Formula; Space group; Method; Result
TlC4O2F2; P-1, No. 2; r2SCAN; "conventional cell volume 239.9 Å³; number of formula units Z 2"
KSmSe2; R-3m, No. 166; r2SCAN; volume of the conventional unit cell (hexagonal axes, Z = 3) 369.5 Å³
LaCoSi3; I4mm, No. 107; r2SCAN; "volume of the unit cell (10 atoms) 167.5 Å³; volume per atom 16.75 Å³"
TiTa2W; P4/mmm, No. 123; revTPSS; "volume of the conventional unit cell 67.36 Å³; number of formula units Z 1"
Sc2NiAl8; P4/mmm; r2SCAN; "unit cell volume (11 atoms) 180.7 Å³; volume per atom 16.43 Å³"
Na2AlH5; P4/mmm, No. 123; r2SCANh; "conventional cell volume 95.38 Å³; number of formula units Z 1; volume per atom 11.92 Å³"
Tl2Np2PuS6; C2/m, No. 12; r2SCAN+rVV10; unit-cell volume (22 atoms) 632.5 Å³
LaNi4P3; P4/mmm, No. 123; PBEsol; conventional cell volume (8 atoms) 112.6 Å³
TiPdPb; Pnma, No. 62; PBEsol; "cell volume V 963.4 Å³; number of atoms in the cell 48"
PrPt6B2; P6/mmm, No. 191; r2SCAN+rVV10; unit cell volume (Z = 1) 149.4 Å³
HfTi2FeOs2Al6; Imm2, No. 44; r2SCAN; "cell volume V 346.6 Å³; number of formula units Z 2"
Al3NiS6; R-3, No. 148; PBEsol; "cell volume (hexagonal axes) 502.4 Å³; number of formula units Z 3; volume per atom 16.75 Å³"
TaPtAl; F-43m, No. 216; PBEsol; "unit cell volume 217.3 Å³; number of atoms in the cell 12"
Ta3TeI3Br4; P3m1, No. 156; r2SCAN+rVV10; cell volume (11 atoms) 322.9 Å³
CoTiAs2O6; I-42d, No. 122; r2SCAN+U; "conventional cell volume (Z = 8) 1169 Å³; volume per atom 14.61 Å³"
RhNbO4; Cmmm, No. 65; HSE06; unit cell volume (Z = 2) 131.9 Å³
ZrTi2C3; P-3m1, No. 164; r2SCAN; "unit cell volume 66.75 Å³; number of formula units Z 1"
phosphorus triiodide; P6_3, No. 173; r2SCAN; "cell volume V 349.6 Å³; number of atoms in the cell 8"
Cu2Co3O5; P-3m1, No. 164; r2SCAN+U; cell volume V (20 atoms) 204.6 Å³
Pt2AlGaGe2; P-4m2; MS-B86bl; cell volume V (6 atoms) 105.0 Å³
RbNa2Bi; Cmcm, No. 63; MACE-MPA-0 (machine-learned potential); "volume of the unit cell 677.8 Å³; number of atoms in the cell 16"
farringtonite Mg3(PO4)2; P21/c; r2SCAN+rVV10; "cell volume V (Z = 2) 312.8 Å³; volume per atom 12.03 Å³"
rhombohedral bismuth ferrite; -; HSE06; unit cell volume (hexagonal axes, 30 atoms) 376.8 Å³
CuCdAlS3; C222, No. 21; r2SCAN+rVV10; "unit cell volume 486.0 Å³; number of formula units Z 4; volume per atom 20.25 Å³"
MgZr3; R-3m, No. 166; r2SCAN; "unit-cell volume (hexagonal axes, 12 atoms) 280.4 Å³; volume per atom 23.37 Å³"
calcite-type aluminum orthoborate; -; HSE06; "cell volume V (hexagonal axes) 236.7 Å³; number of atoms in the cell 30"
CdAt3; C2, No. 5; PBEsol; cell volume (Z = 4) 704.5 Å³
Pt2Si; I4/mmm; PBEsol; "cell volume V 91.80 Å³; number of formula units Z 2; volume per atom 15.30 Å³"
TiCoB3; Cmcm, No. 63; r2SCAN; "unit cell volume (Z = 4) 163.2 Å³; volume per atom 8.160 Å³"
Zr5TiNi6As5P; P2_1/m, No. 11; r2SCAN; "conventional cell volume 534.6 Å³; number of formula units Z 2"
Sc2Be15Al2; R-3m, No. 166; PBE; "unit-cell volume (hexagonal axes) 585.4 Å³; number of atoms in the cell 57"
CsCl-type ScRu; -; r2SCAN+D4; "cell volume V 32.30 Å³; number of formula units Z 1"